Calculated properties

PBEsol gives Zn$_{3}$HgS$_{3}$Se (R3m) a cell volume V (hexagonal axes, 24 atoms) of 513.1 Å³ and a volume per atom of 21.38 Å³.
r²SCAN predicts that Pt$_{6}$Zn$_{3}$MgSi$_{2}$ (R3m) has a cell volume V (hexagonal axes, 36 atoms) of 559.9 Å³ and a volume per atom of 15.55 Å³.
PBEsol gives GaAlCu$_{2}$O$_{4}$ (P$\bar{6}$m2) a cell volume V of 166.4 Å³, a number of atoms in the cell of 16 and a volume per atom of 10.40 Å³.
SevenNet-0 (machine-learned potential) gives TiHfSr$_{2}$O$_{6}$ (Amm2) a cell volume V of 269.1 Å³, a number of atoms in the cell of 20 and a volume per atom of 13.45 Å³.